First-principles data

## AlGaPAs (Pm, monoclinic)
GFN1-xTB (tight binding) results
unit cell volume (8 atoms): 177.8 Å³
volume per atom: 22.22 Å³

## PbGe3Te4 (R-3m)
MACE-MPA-0 (machine-learned potential) results
unit cell volume (hexagonal axes, Z = 3): 698.4 Å³

## VTa2 (I4/mmm, tetragonal)
PET-OMat-S (machine-learned potential) results
unit cell volume: 100.3 Å³
number of atoms in the cell: 6
volume per atom: 16.72 Å³

## Ca5Se4Te (I4/m, tetragonal)
r2SCAN+rVV10 results
unit cell volume (20 atoms): 540.5 Å³

## AlZr6N4 (P63/mmc, hexagonal)
r²SCAN results
unit cell volume: 324.5 Å³
number of formula units Z: 2

## CsGdS2 (R-3m, rhombohedral)
r²SCAN results
unit cell volume (hexagonal axes, Z = 3): 358.2 Å³

## Pt2Si (Pnnm, orthorhombic)
PBEsol results
unit cell volume (6 atoms): 89.37 Å³
volume per atom: 14.89 Å³

## SrZnSb2 (I4/mmm, tetragonal)
r2SCAN+rVV10 results
unit cell volume (16 atoms): 438.9 Å³